Simulation summary

[r²SCAN] δ-Al3Ni2 (P-3m1), at 4 GPa: out-of-plane (c-axis) ρλ product = 20.72 10⁻¹⁶ Ω m²
[PBEsol] hexagonal rhenium diboride, +0.5% uniaxial deformation along [0001]: out-of-plane (c-axis) ρλ product = 6.191 10⁻¹⁶ Ω m², strain energy = 0.711 meV/atom, uniaxial stress σ (positive in tension) = 5.110 GPa
[PBEsol] tetragonal LiMg (P4/mmm, #123), periodic 1/1 multilayer: out-of-plane (c-axis) ρλ product = 9.614 10⁻¹⁶ Ω m²
[PBEsol] tetragonal AgAl4 (I4/m, #87), in the CuAl4 lattice: out-of-plane (c-axis) ρλ product = 5.857 10⁻¹⁶ Ω m²
[PBEsol] hexagonal CaCu5 (P6/mmm, #191), in the YCu5 lattice: out-of-plane (c-axis) ρλ product = 6.391 10⁻¹⁶ Ω m²
[PBEsol] rock-salt TiC (Fm-3m), -0.5% uniaxial strain along [111]: out-of-plane (c-axis) ρλ product = 22.30 10⁻¹⁶ Ω m², strain energy = 0.323 meV/atom, uniaxial stress σ (positive in tension) = -2.078 GPa
[r²SCAN] tetragonal MoNW (I4_1md, #109): out-of-plane (c-axis) ρλ product = 10.43 10⁻¹⁶ Ω m²
[PBEsol] hcp Ag (P63/mmc), started as hcp: out-of-plane (c-axis) ρλ product = 8.669 10⁻¹⁶ Ω m²
[r²SCAN] Pt2GeSi (P4mm): out-of-plane (c-axis) ρλ product = 21.62 10⁻¹⁶ Ω m²
[BLYP] rock-salt zirconium monocarbide, under biaxial strain of +0.75% in the (001) plane: out-of-plane (c-axis) ρλ product = 35.83 10⁻¹⁶ Ω m², strain energy = 2.070 meV/atom, average in-plane stress (tensile positive) = 3.310 GPa
[PBEsol] tetragonal AgW2 (I4/mmm, #139): out-of-plane (c-axis) ρλ product = 12.35 10⁻¹⁶ Ω m²
[AM05] hcp rhenium (P6_3/mmc, #194), under biaxial strain of +1.2% in the (0001) plane: out-of-plane (c-axis) ρλ product = 4.535 10⁻¹⁶ Ω m², strain energy = 9.600 meV/atom, average in-plane stress (tensile positive) = 8.656 GPa
[PBEsol] RuO2 (P42/mnm), +3% biaxial strain in the (001) plane, other dimensions held: out-of-plane (c-axis) ρλ product = 11.04 10⁻¹⁶ Ω m², strain energy = 31.11 meV/atom, average in-plane stress (tensile positive) = 14.99 GPa
[PBEsol] hexagonal LiPt (P-6m2, #187): out-of-plane (c-axis) ρλ product = 29.21 10⁻¹⁶ Ω m²
[PBEsol] nickeline (nickel arsenide) (P6_3/mmc, #194): out-of-plane (c-axis) ρλ product = 7.713 10⁻¹⁶ Ω m²
[LDA (VWN)] hcp magnesium metal: out-of-plane (c-axis) ρλ product = 8.322 10⁻¹⁶ Ω m²